Formula; Space group; Case; Functional; Remark; Result
C8H6Te2; P21/c; at 0.5 GPa; HSE06+D3; -; computed electronic band gap 2.69 eV
Ni3Pt2B2; C2/m; -; r2SCAN meta-GGA; -; "total DOS at the Fermi energy calculated with SOC 0.44 per eV per atom; binding energy per atom relative to free atoms (SOC included) 5.42 eV/atom"
Ca3Rh2Zn4; C2/m; -; r2SCAN meta-GGA; -; "CIE 1976 lightness 81; color coordinate a* 0.00; b* 2; chroma (C*_ab) 2"
CsCeCoSe3; Cmcm; -; r²SCAN+rVV10; -; "electron occupation of the 5p subshell per cesium atom 6.0; normalized first moment of the occupied Cs 5p projected density of states about E_F -8.82 eV; electron occupation of the 5d subshell per cerium atom 2.0; electron occupation of the 4f subshell per cerium atom 1.2; normalized first moment of the occupied Ce 4f projected density of states about E_F -0.55 eV; electron occupation of the 3d subshell per cobalt atom 7.5"
Ca2Zn2GeSi; P-6m2; -; r2SCAN meta-GGA; -; "wavelength of the dip in reflectivity 730 nm; reflectance at the dip minimum 49 %"
Sc6Al2CN; Fm-3m; uniaxial strain ∥ [111]: -2.4%; rev-vdW-DF2; -; DOS near E_F (about ±0.2 eV) 0.334 states/eV per atom
CdZnTe2; C2; In-on-Cd substitution (In_Cd) (site 2 of 3), on 1 of 9 sublattice sites; r²SCAN+rVV10; doubtful; substitutional energy 1.16 eV
Zr3SiSe; Cmcm; +0.8% (001) biaxial strain; vdW-DF3-opt1; -; V/N 20.6 A^3/atom
CaFe4Al8; I4/mmm; -; r2SCAN meta-GGA; -; "shear modulus 81 GPa; modulus of elasticity 192 GPa"
Li6AuSn; R-3m; -; r2SCAN meta-GGA; -; "ħω_p (intraband, unscreened) 4.35 eV; smallest eigenvalue of the unscreened plasma frequency tensor 2.96 eV; lowest-energy plasmon 10.31 eV; plasmonic quality factor −ε_1/ε_2 at 633 nm 0.61; absorptance averaged over the solar spectrum in the opaque limit 39 %; daylight transmittance of a 10 nm film 37 %"
Pt2Sc2O7; Fd-3m; -; HSE06 hybrid DFT; -; "electronic part of the relative permittivity (ε_el) 5.99; index of refraction (n) 2.45; birefringence Δn 0.000; optical reflectivity at photon energies below E_g 0.176; electronic polarizability 17.9 Å³ per formula unit"
Y3Ru3Ga; Cmcm; -; r2SCAN meta-GGA; -; "real part of the dielectric function at 633 nm -1.2; optical dielectric constant (imaginary part, 633 nm) 24"
HfRh3Zn2; P-3m1; -; r2SCAN meta-GGA; -; "shear modulus 78.9 GPa; modulus of elasticity 209 GPa; transverse contraction ratio 0.32; mass density 11.8 g/cm3; bulk modulus 197 GPa; universal anisotropic index 0.30"
K5YbMo4O16; C2/c; -; HSE06 hybrid DFT; -; computed electronic band gap 4.67 eV
Sr2IrPdAl4; Amm2; -; r2SCAN meta-GGA; -; "average atomic basin volume of strontium from Bader analysis 20.5 Å³; average atomic basin volume of iridium from Bader analysis 41.5 Å³; average atomic basin volume of palladium from Bader analysis 34.6 Å³; average atomic basin volume of aluminum from Bader analysis 15.4 Å³"
AlBiTe; Cmc21; -; rev-vdW-DF2; -; computed electronic band gap 0.00 eV
Sr3Pd7Zn2; R-3m; -; r2SCAN meta-GGA; -; "shear modulus 38.0 GPa; modulus of elasticity 101 GPa; transverse contraction ratio 0.32; mass density 8.17 g/cm3; bulk modulus 94.7 GPa; universal anisotropic index 0.32"
AgSnO(AsO4); C2/c; at a temperature of 300 K; r2SCAN meta-GGA; -; "a-axis lattice thermal conductivity of a single 100 nm grain 1.8 W/m·K; single-grain lattice thermal conductivity κ_l (b axis, 100 nm grain) 1.6 W/m·K; lattice contribution to the thermal conductivity along c within one grain of size 100 nm 1.8 W/m·K"
TiTa5C6; P-3m1; -; GGA-PBEsol; -; "lowest optical-branch frequency at the BZ center (negative for an imaginary mode) 80.21 cm⁻¹; phonon-induced electrical resistivity parallel to the basal plane at room temperature 16.99 uOhm cm; phonon-limited resistivity along the c axis at room temperature 17.45 uOhm cm; electron-phonon coupling constant λ 0.662; mean free path l_e of conduction electrons at room temperature 4.987 nm"
MnZrS4; P2/m; -; r²SCAN+rVV10; -; "vertical distance between the top and bottom atoms of a layer 2.88 Å; relaxation strain of the exfoliated layer 0.0 %; interlayer distance in the bulk crystal 5.75 Å; shortest distance between atoms in adjacent layers 3.53 Å"
Bi3TaO7; P-1; native Ta interstitial (Ta_i), defect formation energy minimized over growth conditions; r²SCAN with HSE06 band edges; further charges may be stable; "E_form at the VBM (q = +5) -5.96 eV; E_form at the VBM (q = +1) 4.18 eV"
Y2InBiO7; Ama2; -; r2SCAN meta-GGA; -; mean separation ⟨d⟩ between indium and its 7 closest neighbors 2.289 Å
Ta8MoGa2Sn; C2/c; (201) slab; r2SCAN meta-GGA; -; E_vac − E_F 4.00 eV
Cu2SnTe3; Imm2; -; r²SCAN+rVV10; -; bulk modulus 54 GPa